Calculated properties

According to r2SCAN+rVV10, triclinic C₁₄H₁₆AlNS₂ [P1̄] has an average electron effective mass of 25.00 m₀.
According to r2SCAN+rVV10, orthorhombic BaLaAgSe₂S [Cmcm] has a minimum silver–sulfur bond distance d_min of 2.60 Å, a minimum silver–selenium bond distance d_min of 2.63 Å, a minimum lanthanum–sulfur bond distance d_min of 2.90 Å and a minimum barium–sulfur bond distance d_min of 3.17 Å.
At the DFT (r2SCAN) level, InGa5P4As2 [P3m1] shows a frequency of the lowest Γ-point optical mode (negative values denote imaginary frequencies) of 38.60 cm⁻¹.
At the DFT (r2SCAN) level, ZnInGaO4 [R3m] shows a sum of the elastic compliance constants s11 and s12 at 0 K of 3.55 1/TPa, an elastic compliance S13 at 0 K of -1.70 1/TPa and an elastic compliance S33 at 0 K of 5.37 1/TPa.
According to r2SCAN, for the best-conducting or the mean polarisation, trigonal MgPd₂Sn₂ [P3̄m1] (remark: above a zero of ε1 at 1.39 eV that is too damped to count) has an energy of the first plasmon for the polarisation of highest conductivity or averaged over polarisations of 12.53 eV.
According to DFT (PBEsol), tetragonal Ca₂Ag₂SeTeF₂ [P4mm] has a frequency of the lowest Γ-point optical mode (negative values denote imaginary frequencies) of 49.76 cm⁻¹.
At the DFT (r2SCAN) level, Sr2AgIn [P21/m] shows an elastic tensor component C44 of 15.7 GPa, an elastic tensor component C55 of 8.8 GPa, an elastic tensor component C66 of 11.6 GPa, an elastic tensor component C15 of 1.9 GPa, an elastic tensor component C25 of -3.0 GPa and an elastic tensor component C35 of -2.5 GPa.
According to DFT (r2SCAN), tetragonal Nb₂MoCo [P4/mmm] has a site-projected magnetic moment of Mo of -0.11 Bohr magnetons and a site-projected magnetic moment of Co of 1.60 Bohr magnetons.
According to DFT (r2SCAN), orthorhombic HfFe₆Al₆ [Immm] has an elastic shear modulus of 98.1 GPa, a modulus of elasticity of 236 GPa, a Poisson's coefficient ν of 0.20, a density of 6.35 g/cm^3, a bulk modulus −V(∂P/∂V) of 133 GPa and a universal elastic anisotropy index of 0.71.
At the DFT (r2SCAN) level, monoclinic Co₂FeSe₄ [C2/m] shows an electric field gradient Vzz at Co of 1.39 ×10²¹ V/m², a Co quadrupolar asymmetry parameter ηQ of 0.14, a magnitude of CQ(Co) of 14.1 MHz, a Co NQR frequency ν_NQR (highest line) of 3.01 MHz, an electric field gradient Vzz at Fe of 12.0 ×10²¹ V/m² and a Fe quadrupolar asymmetry parameter ηQ of 0.14.
According to RPA+ on r2SCAN's orbitals, Co migration by the interstitial mechanism in MgO (rock-salt, charge +1, unpaired electrons: 2) (remark: this method missed its lab check) has a barrier to long-range migration in 3D of 0.31 eV.
At the r2SCAN+rVV10 level, monoclinic CsBaPSe₄ [P2₁/m] shows a minimum phosphorus–selenium bond distance d_min of 2.18 Å, a minimum barium–selenium bond distance d_min of 3.24 Å and a minimum cesium–selenium bond distance d_min of 3.66 Å.
According to DFT (r2SCAN), cubic Ba₈SrB₆N₁₂ [Pm3̄m] (remark: has imaginary modes) has a high-frequency dielectric constant of 4.12, an ε_ionic of 13.0, an index of refraction (n) of 2.03, an optical birefringence of 0.000, a normal-incidence reflectance below the band gap of 0.116 and an αe of 61.7 Å³ per formula unit.
According to DFT (r2SCAN), hexagonal BaCaAu₄ [P6/mmm] has a bulk resistivity times mean free path along the axis where the product is largest of 41.1 ×10⁻¹⁶ Ω m².
According to DFT (r2SCAN), orthorhombic Fe₄Ni₃Pt₄ [Immm] has an average net Bader charge per Fe atom of 0.63 e, an average net Bader charge per Ni atom of 0.16 e and an average net Bader charge per Pt atom of -0.75 e.
According to revPBE, orthorhombic chromium(II) orthosilicate [Fddd] (remark: in its own antiferromagnetic order) has a net magnetic moment μ of 0.0 Bohr magnetons per atom.